Calculated properties

According to rVV10, triclinic SnGe4STe4 [P1] has a unit-cell parameter a of 4.249 Å, a b of 4.249 Å and a lattice parameter c of 18.56 Å.
At the r2SCAN level, trigonal ZnMgBaN2 [P-3m1] shows an average volume per atom of 15.1 A^3/atom.